{"formula": "ScCoSi", "sg": "P4/nmm", "xc": "DFT (PBEsol)", "wavenumber of the lowest-lying optical phonon at the Brillouin zone centre (negative if imaginary) [cm⁻¹]": 175.3}
{"formula": "YTa2N4", "sg": "Cmcm", "xc": "r2SCAN meta-GGA", "occupation n_4d per Y atom": 1.4, "EF-referenced center of mass of the occupied Y 4d partial DOS [eV]": -4.79, "occupation n_5d per Ta atom": 2.8, "EF-referenced center of mass of the occupied Ta 5d partial DOS [eV]": -5.40, "occupation n_2p per N atom": 4.1, "EF-referenced center of mass of the occupied N 2p partial DOS [eV]": -4.83}
{"formula": "Ca5Fe6O14", "sg": "R-3", "xc": "r2SCAN meta-GGA", "magnetisation μ₀M with spins free to rotate [T]": 0.00, "resultant moment per magnetic site with spin orientations relaxed [μ_B]": 0.00}
{"formula": "Co4Pt3", "sg": "I4/mmm", "xc": "DFT (PBEsol)", "mean atomic volume [Å³/atom]": 12.6}
{"formula": "Ba3Al2P4", "sg": "Pnma", "case": "p-type carriers", "xc": "r2SCAN + SOC", "thermopower at 600 K for a doping level of 1e+18 cm⁻³ [μV K⁻¹]": 672, "thermopower at 600 K for a doping level of 1e+19 cm⁻³ [μV K⁻¹]": 474, "thermopower at 600 K for a doping level of 1e+20 cm⁻³ [μV K⁻¹]": 280, "thermopower at 600 K for a doping level of 1e+21 cm⁻³ [μV K⁻¹]": 105}
{"formula": "NbPdAu2", "sg": "P4/mmm", "xc": "r2SCAN meta-GGA", "unsigned quadrupole coupling constant (QCC) of Pd [MHz]": 57.2, "maximum palladium nuclear quadrupole resonance (NQR) frequency [MHz]": 17.1}
{"formula": "Ba3SrTe2O9", "sg": "P-3m1", "xc": "r2SCAN meta-GGA", "real part of the relative permittivity at 633 nm": 1.3, "ε″(633 nm)": 1.6}
{"formula": "half-Heusler ZrRhBi", "case": "+2% biaxial strain in the (001) plane, other dimensions held", "xc": "r2SCAN meta-GGA", "remark": "doubtful", "low-frequency dielectric constant": 25.9}
{"formula": "calcium monophosphide", "sg": "P-62m", "case": "S-on-P substitution (SP), site 4h at 1/3 2/3 0.2", "xc": "r2SCAN with HSE06 band edges", "remark": "further charges may be stable", "acceptor ionization energy (0/1-) [eV]": 0.13, "(0/1-) thermodynamic transition level below the conduction band edge [eV]": 0.87}
{"formula": "HgPb3(110) slab", "sg": "P4/mmm", "xc": "r2SCAN meta-GGA", "remark": "on (110), N next to Pb, H to Hg", "Ea(NH3* dissociation, r2SCAN) [eV]": 2.14, "ΔE‡_diss from NH3(g) (r²SCAN) [eV]": 1.95, "r2SCAN TS energy for NH3 dissociation relative to the gas-phase molecule and clean surface [eV]": 1.955}
{"formula": "ScAg3Au12", "sg": "P4/mmm", "xc": "r2SCAN meta-GGA", "Vzz(Sc) [×10²¹ V/m²]": 0.23, "(Vxx − Vyy)/Vzz at the Sc site": 0.00, "unsigned quadrupole coupling constant (QCC) of Sc [MHz]": 1.21, "maximum scandium nuclear quadrupole resonance (NQR) frequency [MHz]": 0.259}
{"formula": "Ca2ZnSbAs", "sg": "P21/m", "xc": "r2SCAN+rVV10", "formation energy per atom [eV atom⁻¹]": -0.99}
{"formula": "NiInGaF6", "sg": "P312", "xc": "r2SCAN+U", "absolute difference between majority- and minority-spin VBM energies [eV]": 0.09, "opposite-spin CBM relative to the overall CBM [eV]": 0.37}
{"formula": "monoclinic HfO2", "sg": "P21/c", "case": "Ca on Hf's site next to Y on Hf's site", "xc": "r2SCAN meta-GGA", "remark": "the host may rearrange around Ca_Hf–Y_Hf(-1)", "metastable (1-/2-) thermodynamic transition level above the valence band edge [eV]": 1.11}
{"formula": "Mg6Se5S", "sg": "C2/m", "xc": "r2SCAN meta-GGA", "Vzz(S) [×10²¹ V/m²]": 0.148, "(Vxx − Vyy)/Vzz at the S site": 0.13, "unsigned quadrupole coupling constant (QCC) of S [MHz]": 0.249, "maximum sulfur nuclear quadrupole resonance (NQR) frequency [MHz]": 0.125}
{"formula": "strontium zirconate", "sg": "Imma", "case": "conduction-band electrons", "xc": "r2SCAN + SOC", "thermopower at 900 K for a doping level of 1e+18 cm⁻³ [μV K⁻¹]": -657, "thermopower at 900 K for a doping level of 1e+19 cm⁻³ [μV K⁻¹]": -460, "thermopower at 900 K for a doping level of 1e+20 cm⁻³ [μV K⁻¹]": -272, "thermopower at 900 K for a doping level of 1e+21 cm⁻³ [μV K⁻¹]": -139}
{"formula": "BeZnSn2P2As2", "sg": "P1", "xc": "r2SCAN+SOC", "remark": "doubtful", "CBM effective mass [m_e]": 0.24}
{"formula": "SrYF5", "sg": "C2/c", "case": "H at an interstitial site (H_i), in the growth that favours it most", "xc": "r2SCAN with HSE06 band edges", "formation energy for EF in the middle of the band gap [eV]": 1.12}
{"formula": "NbSb", "sg": "P213", "xc": "r2SCAN meta-GGA", "CIE 1976 lightness": 75, "CIELAB red-green coordinate a*": 0.00, "CIELAB b*": 5, "colour coordinate C* (CIELAB)": 5}
{"formula": "Sc3P", "sg": "Pnma", "xc": "r2SCAN meta-GGA", "elastic tensor component C11 [GPa]": 151, "elastic tensor component C12 [GPa]": 60.2, "elastic tensor component C13 [GPa]": 60.3, "elastic tensor component C22 [GPa]": 147, "elastic tensor component C23 [GPa]": 31.9, "elastic tensor component C33 [GPa]": 113}
{"formula": "La2YSnO", "sg": "P4/mmm", "xc": "r2SCAN meta-GGA", "ρλ along the worst axis [×10⁻¹⁶ Ω m²]": 16.3}
{"formula": "Y5ZrAs6", "sg": "C2/m", "xc": "r2SCAN meta-GGA", "elastic tensor component C11 [GPa]": 166, "elastic tensor component C12 [GPa]": 42.8, "elastic tensor component C13 [GPa]": 56.5, "elastic tensor component C22 [GPa]": 167, "elastic tensor component C23 [GPa]": 57.2, "elastic tensor component C33 [GPa]": 152}
{"formula": "Cu3P2S8", "sg": "P-3m1", "xc": "HSE06 hybrid DFT", "calculated band gap [eV]": 1.20}
{"formula": "In2Al2PAs3", "sg": "Cmm2", "xc": "rSCAN", "mean atomic volume [Å³/atom]": 24.8}